DFT results

compound; space group; functional; result
TiP2H8Br6; P-3m1; r²SCAN+rVV10; "conduction-band density-of-states effective mass 11 m₀; effective conduction band density of states (300 K) 9e+20 per cm³; energy offset of the second conduction band from the first 0.00 eV; hole effective mass mh* 4.1 m₀; DOS effective mass m*_DOS (holes) 7.7 m₀; effective density of states at the valence band edge at 300 K 5.3e+20 per cm³"
Cr2OCl2; Fddd; r²SCAN+U; "conduction-band density-of-states effective mass 6.3 m₀; effective conduction band density of states (300 K) 4e+20 per cm³; separation between the lowest conduction band and the next one of the same spin 0.00 eV; hole effective mass mh* 2.7 m₀; DOS effective mass m*_DOS (holes) 2.6 m₀; effective density of states at the valence band edge at 300 K 1e+20 per cm³"
Rb2SnSe2S; P-1; r²SCAN+rVV10; "conduction-band density-of-states effective mass 0.43 m₀; effective conduction band density of states (300 K) 7.1e+18 per cm³; energy offset of the second conduction band from the first 0.35 eV; hole effective mass mh* 3.5 m₀; DOS effective mass m*_DOS (holes) 4.9 m₀; effective density of states at the valence band edge at 300 K 2.7e+20 per cm³"
C11H18O3S2; P2_1; r²SCAN+rVV10; "conduction-band density-of-states effective mass 1.8 m₀; effective conduction band density of states (300 K) 5.8e+19 per cm³; energy offset of the second conduction band from the first 0.35 eV; hole effective mass mh* 42 m₀; DOS effective mass m*_DOS (holes) 21 m₀; effective density of states at the valence band edge at 300 K 2.5e+21 per cm³"
K2SbCl5; P2_1/c; r²SCAN+rVV10; "conduction-band density-of-states effective mass 3.3 m₀; effective conduction band density of states (300 K) 1.5e+20 per cm³; energy offset of the second conduction band from the first 0.05 eV; hole effective mass mh* 5.0 m₀; DOS effective mass m*_DOS (holes) 7.3 m₀; effective density of states at the valence band edge at 300 K 5e+20 per cm³"
RbCr3O8; C2/m; r²SCAN+U; "conduction-band density-of-states effective mass 5.5 m₀; effective conduction band density of states (300 K) 3.2e+20 per cm³; separation between the lowest conduction band and the next one of the same spin 0.05 eV; hole effective mass mh* 13 m₀; DOS effective mass m*_DOS (holes) 11 m₀; effective density of states at the valence band edge at 300 K 9.3e+20 per cm³"
Li2U3V2O15; I4_1/amd; r2SCAN; "conduction-band density-of-states effective mass 35 m₀; effective conduction band density of states (300 K) 5.1e+21 per cm³; energy offset of the second conduction band from the first 0.00 eV; hole effective mass mh* 16 m₀; DOS effective mass m*_DOS (holes) 19 m₀; effective density of states at the valence band edge at 300 K 2.1e+21 per cm³"
Ag10Si3S11; P-1; r2SCAN; "conduction-band density-of-states effective mass 0.30 m₀; effective conduction band density of states (300 K) 4e+18 per cm³; energy offset of the second conduction band from the first 0.84 eV; hole effective mass mh* 1.7 m₀; DOS effective mass m*_DOS (holes) 3.1 m₀; effective density of states at the valence band edge at 300 K 1.4e+20 per cm³"
C6H8ClN3O5; P-1; r²SCAN+rVV10; "conduction-band density-of-states effective mass 8.4 m₀; effective conduction band density of states (300 K) 6.2e+20 per cm³; energy offset of the second conduction band from the first 0.17 eV; hole effective mass mh* 13 m₀; DOS effective mass m*_DOS (holes) 10 m₀; effective density of states at the valence band edge at 300 K 8.2e+20 per cm³"
C16H17IO3; P-1; r²SCAN+rVV10; "conduction-band density-of-states effective mass 5.4 m₀; effective conduction band density of states (300 K) 3.2e+20 per cm³; energy offset of the second conduction band from the first 0.00 eV; hole effective mass mh* 7.5 m₀; DOS effective mass m*_DOS (holes) 7.7 m₀; effective density of states at the valence band edge at 300 K 5.4e+20 per cm³"
MnPS3 (manganese phosphorus trisulfide); P-31m; r²SCAN+rVV10; "conduction-band density-of-states effective mass 2.4 m₀; effective conduction band density of states (300 K) 9.2e+19 per cm³; separation between the lowest conduction band and the next one of the same spin 0.01 eV; hole effective mass mh* 4.0 m₀; DOS effective mass m*_DOS (holes) 8.9 m₀; effective density of states at the valence band edge at 300 K 6.6e+20 per cm³"
Rb2VAs2; Ibam; r²SCAN+rVV10; "conduction-band density-of-states effective mass 1.1 m₀; effective conduction band density of states (300 K) 2.9e+19 per cm³; separation between the lowest conduction band and the next one of the same spin 0.72 eV; hole effective mass mh* 0.31 m₀; DOS effective mass m*_DOS (holes) 2.5 m₀; effective density of states at the valence band edge at 300 K 1e+20 per cm³"
MgHgZnF6; P-31c; r2SCAN; "conduction-band density-of-states effective mass 0.52 m₀; effective conduction band density of states (300 K) 9.4e+18 per cm³; energy offset of the second conduction band from the first 1.21 eV; hole effective mass mh* 3.1 m₀; DOS effective mass m*_DOS (holes) 7.0 m₀; effective density of states at the valence band edge at 300 K 4.6e+20 per cm³"
Mn3Fe2Ge3O12 garnet; -; r²SCAN+U; "conduction-band density-of-states effective mass 1.6 m₀; effective conduction band density of states (300 K) 5.2e+19 per cm³; separation between the lowest conduction band and the next one of the same spin 0.06 eV; separation between the spin-up and spin-down conduction band minima 0.85 eV; hole effective mass mh* 20 m₀; DOS effective mass m*_DOS (holes) 20 m₀"
C12H11IN2S; Cc; r²SCAN+rVV10; "conduction-band density-of-states effective mass 5.9 m₀; effective conduction band density of states (300 K) 3.6e+20 per cm³; energy offset of the second conduction band from the first 0.00 eV; hole effective mass mh* 3.4 m₀; DOS effective mass m*_DOS (holes) 7.2 m₀; effective density of states at the valence band edge at 300 K 4.8e+20 per cm³"
Tl3TiSb3S8; R-3m; r²SCAN+rVV10; "conduction-band density-of-states effective mass 0.19 m₀; effective conduction band density of states (300 K) 2.1e+18 per cm³; energy offset of the second conduction band from the first 0.72 eV; hole effective mass mh* 0.39 m₀; DOS effective mass m*_DOS (holes) 0.92 m₀; effective density of states at the valence band edge at 300 K 2.2e+19 per cm³"
Rb2MnTiS4; Fddd; r²SCAN+rVV10; "conduction-band density-of-states effective mass 3.0 m₀; effective conduction band density of states (300 K) 1.3e+20 per cm³; separation between the lowest conduction band and the next one of the same spin 0.28 eV; hole effective mass mh* 3.2 m₀; DOS effective mass m*_DOS (holes) 5.1 m₀; effective density of states at the valence band edge at 300 K 2.9e+20 per cm³"
Tl2FeCl3F; Immm; r²SCAN+U+rVV10; "conduction-band density-of-states effective mass 1.0 m₀; effective conduction band density of states (300 K) 2.7e+19 per cm³; separation between the lowest conduction band and the next one of the same spin 0.68 eV; hole effective mass mh* 1.6 m₀; DOS effective mass m*_DOS (holes) 2.8 m₀; effective density of states at the valence band edge at 300 K 1.2e+20 per cm³"
Cs2MnCl4 (cesium tetrachloromanganate(II)); P2_1/m; r²SCAN+U+rVV10; "conduction-band density-of-states effective mass 0.59 m₀; effective conduction band density of states (300 K) 1.1e+19 per cm³; separation between the lowest conduction band and the next one of the same spin 0.09 eV; hole effective mass mh* 2.2 m₀; DOS effective mass m*_DOS (holes) 6.5 m₀; effective density of states at the valence band edge at 300 K 4.2e+20 per cm³"
C7H11ClN2O2S; P-1; r²SCAN+rVV10; "conduction-band density-of-states effective mass 14 m₀; effective conduction band density of states (300 K) 1.3e+21 per cm³; energy offset of the second conduction band from the first 0.02 eV; hole effective mass mh* 4.1 m₀; DOS effective mass m*_DOS (holes) 4.6 m₀; effective density of states at the valence band edge at 300 K 2.4e+20 per cm³"
Ag2InBSe4; I-4; r2SCAN; "conduction-band density-of-states effective mass 0.12 m₀; effective conduction band density of states (300 K) 1e+18 per cm³; energy offset of the second conduction band from the first 1.58 eV; hole effective mass mh* 0.85 m₀; DOS effective mass m*_DOS (holes) 2.1 m₀; effective density of states at the valence band edge at 300 K 7.4e+19 per cm³"
RbNiI3; P6_3/mmc; r²SCAN+U+rVV10; "conduction-band density-of-states effective mass 6.9 m₀; effective conduction band density of states (300 K) 4.5e+20 per cm³; separation between the lowest conduction band and the next one of the same spin 0.00 eV; hole effective mass mh* 0.99 m₀; DOS effective mass m*_DOS (holes) 0.92 m₀; effective density of states at the valence band edge at 300 K 2.2e+19 per cm³"
Mg2InOsO6; R3; r2SCAN; "conduction-band density-of-states effective mass 2.1 m₀; effective conduction band density of states (300 K) 7.6e+19 per cm³; separation between the lowest conduction band and the next one of the same spin 0.26 eV; hole effective mass mh* 5.7 m₀; DOS effective mass m*_DOS (holes) 6.2 m₀; effective density of states at the valence band edge at 300 K 3.8e+20 per cm³"
SrSnGe2S6; C2/c; r²SCAN+rVV10; "conduction-band density-of-states effective mass 1.6 m₀; effective conduction band density of states (300 K) 5.2e+19 per cm³; energy offset of the second conduction band from the first 0.10 eV; hole effective mass mh* 1.6 m₀; DOS effective mass m*_DOS (holes) 3.4 m₀; effective density of states at the valence band edge at 300 K 1.6e+20 per cm³"